Calculated properties

crystal; space group; functional; result; lab value
AgGaTe2; I-42d; hybrid DFT (HSE06); computed Eg^SOC 1.07 eV; band gap 1.32 eV (chalcopyrite, 298 K, direct)
CsNb2AsS2; P-6m2; r²SCAN+rVV10; magnetic moment per atom 0.00 Bohr magnetons per atom; -